{"formula": "RhCu2In", "sg": "P4/mmm", "case": "+2.4% uniaxial strain along [001]", "xc": "r²SCAN", "calculated band gap [eV]": 0.00}
{"formula": "Sn2MnS3", "sg": "Pnma", "xc": "r2SCAN+rVV10", "nearest neighbours (Mn–S) [Å]": 2.38, "nearest neighbours (Sn–S) [Å]": 2.65}
{"formula": "Os2BaSi2", "sg": "Fddd", "xc": "r²SCAN", "colour CIELAB (L*)": 70, "colour CIELAB (a*)": 0.00, "colour CIELAB (b*)": -4, "colour CIELAB (C*)": 4}
{"formula": "CuCo2Nb", "sg": "P4/mmm", "case": "keeping the NbRh2Cu lattice", "xc": "OFR2", "magnetic moment [μB/atom]": 0.00}
{"formula": "Ga3In3Sb5P", "sg": "Cm", "xc": "PET-OMat-S+D3(BJ) (machine-learned potential)", "formation energy [eV/atom]": -0.05}
{"formula": "hexagonal Na3P", "sg": "P63/mmc", "case": "(0001) surface, ending in Na over NaP", "xc": "r²SCAN", "outer atoms move out from slab middle (Na) [Å]": -0.07}
{"formula": "Tl2NaKO2", "sg": "Cm", "xc": "HSE06", "calculated least direct gap [eV]": 2.36, "calculated band gap with spin-orbit coupling [eV]": 1.68, "calculated least direct gap with spin-orbit coupling [eV]": 2.32}
{"formula": "ZrNiZn4", "sg": "Pmma", "xc": "r²SCAN", "reflectance (450 nm) [%]": 53, "reflectance (550 nm) [%]": 51, "reflectance (633 nm) [%]": 53, "reflectance (650 nm) [%]": 54}